DFT results

## Hf2ZrBaO7 (space group C2)
PBEsol results
volume of the conventional unit cell (Z = 2): 287.9 Å³
volume per atom: 13.09 Å³

## TiHfSiGe (space group Pmma)
PBE results
volume of the conventional unit cell: 135.9 Å³
number of formula units Z: 2

## Tb2Cu7Ga3 (space group P2/m)
r²SCAN results
volume of the conventional unit cell: 182.6 Å³
number of atoms in the cell: 12

## CsCl-type AlRh
HSE03 results
volume of the conventional unit cell (2 atoms): 26.21 Å³

## Ir2ScAgO6 (space group R3)
r²SCAN results
volume of the conventional unit cell (hexagonal axes): 354.6 Å³
number of formula units Z: 3

## HgMg3O4 (space group P-43m)
WC results
volume of the conventional unit cell: 106.8 Å³
number of atoms in the cell: 8
volume per atom: 13.35 Å³

## InZnRbBr6 (space group P312)
HSE06 results
volume of the conventional unit cell: 321.6 Å³
number of formula units Z: 1

## CoKF3 (space group P4/mmm)
PBE results
volume of the conventional unit cell: 68.87 Å³
number of atoms in the cell: 5
volume per atom: 13.77 Å³